Computed values

(010)-oriented wurtz-kesterite Li2ZnSnSe4 surface, top layer LiZnSe2, then LiSnSe2 | r2SCAN | surface energy γ 0.29 J/m²
Ca3CuAg (P21/m, No. 11) | r2SCAN (remark: metallic, and in good metals electrons carry most of the heat) | electron thermal conductivity ke at 300 K (WF law) 34 W/m·K | K/μ 2.43 | speed of longitudinal sound waves 3.77 km s⁻¹ | shear sound velocity 1.94 km s⁻¹ | mean sound speed 2.18 km s⁻¹ | θD 214 K | minimum lattice contribution to the thermal conductivity 0.46 W/m·K
KNa2LaCl6 (R3, No. 146), neutral V_Cl (site 2 of 2), supercell size: 30 atoms | HSE06 | computed widest band gap in the vicinity of the Fermi level 4.733 eV | computed energy separation between the highest filled and lowest empty states 0.900 eV | net μ_spin per cell 1 Bohr magnetons | maximum site-projected spin moment 0.167 Bohr magnetons
Al2GeO4F2 (Pnma), O vacancy, site 4c at 0.03 0.25 0.28, in the growth that favours it most | r²SCAN with HSE06 band edges (remark: further charges may be stable) | formation energy with the Fermi level at midgap 1.66 eV
sinhalite (MgAlBO4), positive charge carriers (holes) | r²SCAN + spin-orbit coupling | thermoelectric power at 600 K and a carrier density of 1e+18 cm⁻³ 779 μV K⁻¹ | thermoelectric power at 600 K and a carrier density of 1e+19 cm⁻³ 581 μV K⁻¹ | thermoelectric power at 600 K and a carrier density of 1e+20 cm⁻³ 383 μV K⁻¹ | thermoelectric power at 600 K and a carrier density of 1e+21 cm⁻³ 190 μV K⁻¹
Pnma YCrO3(100)/F-43m SiC(110) junction | r²SCAN+rVV10 | work of interfacial separation 3.54 J/m² | minimum distance across the interface d_min 1.67 Å | interface dipole -1.91 eV
(100)-oriented Ba2MgAs2 surface (Cmc21, No. 36), 9.1 Å thin film | r2SCAN | surface ionization potential 3.29 eV
RbNaMg2P2 (P4mm) | r²SCAN+rVV10 | dNN(Mg–P) 2.59 Å | dNN(Na–P) 3.23 Å | dNN(Rb–P) 3.37 Å
Fm-3m Au(100)/I-42d AgAlSe2(101) junction, coincidence cell 4 | r²SCAN+rVV10 (remark: this method failed a lab check: work of separation) | work of interfacial separation 1.19 J/m²
Mg2CdSe2Te (Cmc21, No. 36), -1% uniaxial deformation along [100] | r2SCAN | lowest zone-centre optic mode frequency (negative when imaginary) 41.27 cm^-1 | average electronic part of the relative permittivity 5.159 | isotropically averaged refractive index n(λ → ∞) 2.271
La3YO6 (R-3, No. 148), positive charge carriers (holes) | HSE06 + spin-orbit coupling (remark: The holes are so heavy that they may hop rather than move in bands, which the calculation assumes) | thermoelectric power at 600 K and a carrier density of 1e+18 cm⁻³ 837 μV K⁻¹ | thermoelectric power at 600 K and a carrier density of 1e+19 cm⁻³ 639 μV K⁻¹ | thermoelectric power at 600 K and a carrier density of 1e+20 cm⁻³ 440 μV K⁻¹ | thermoelectric power at 600 K and a carrier density of 1e+21 cm⁻³ 241 μV K⁻¹
CaNiVO(PO4)2 (Pnma, No. 62) | r²SCAN+U | electron effective mass along [010] 4.0 m_0
Zr6SnTe (Pm-3, No. 200) | r2SCAN | ε1 at 633 nm -4.0 | imaginary permittivity ε″ at 633 nm 22
Ba4GeBr3 (P2/c) | r²SCAN+rVV10 | formation energy -1.70 eV per atom
InGaSeTe (P3m1, No. 156) | optB88-vdW | lowest zone-centre optic mode frequency (negative when imaginary) 27.88 cm^-1
ordered Ba0.375Sr0.125Ca0.5 (Pmn21, No. 31) | r2SCAN | site-projected magnetic moment of Sr -0.04 Bohr magnetons
Cs3NaMn2I9 (P-3m1, No. 164) | r²SCAN+U+rVV10 | principal component of the electric field gradient at the sodium site -0.08 ×10²¹ V/m² | EFG asymmetry parameter η at the Na site 0.00 | Na quadrupolar coupling constant CQ (absolute value) 0.200 MHz | highest ν_NQR(Na) 0.100 MHz | principal component of the electric field gradient at the manganese site 0.51 ×10²¹ V/m² | EFG asymmetry parameter η at the Mn site 0.00
Ca2ZnMoO6 (P21/c, No. 14), for T = 600 K | r2SCAN | median heat-carrier MFP 6.5 nm | v_median of heat-carrying phonons 3.2 km s⁻¹ | median lifetime of the phonons responsible for heat conduction 1.7 ps
ordered Sr0.5Ca0.5Cu (Amm2, No. 38) | SCAN (remark: doubtful: it includes the strain energy of another functional's geometry) | formation energy -0.11 eV per atom
RbMgMnCl6 (C2, No. 5) | r²SCAN+U+rVV10 | effective density of states in the valence band at 300 K 5.1e+20 per cm³ | E(VB) − E(VB−1) in the spin channel of the valence-band maximum 0.55 eV | energy offset to the valence-band maximum of the other spin channel 0.65 eV
InGaAlAs3 (Cm, No. 8) | HSE06 | formation energy -0.48 eV per atom
BaAg2Sn2 (I4/mmm) | r2SCAN | average linear thermal expansion coefficient at 300 K 17.1 ×10⁻⁶ K⁻¹ | αL (full QHA, 300 K) 19.1 ×10⁻⁶ K⁻¹ | electronic part of the thermal expansion 0.1 ×10⁻⁶ K⁻¹ | Grüneisen parameter γ at 300 K 1.80 | thermal pressure coefficient at 300 K 2.7 MPa/K | ZPE-induced relative change in equilibrium volume 0.37 % of volume
RbNdS2 (R-3m, No. 166) | r²SCAN and r²SCAN+rVV10 | static relative permittivity 11.9
La6BiO12 (R-3, No. 148), Cl_O (next to 1 Bi), substitution level 1/24 | LDA (remark: doubtful: it includes the strain energy of another functional's geometry) | substitution energy E_sub -0.04 eV